Calculated properties

| Compound | Space group | Functional | Intrinsic Seebeck coefficient at 900 K with DOS scattering [uV/K] |
|---|---|---|---|
| CoPS | Pbca, No. 61 | HSE06 + SOC | 851 |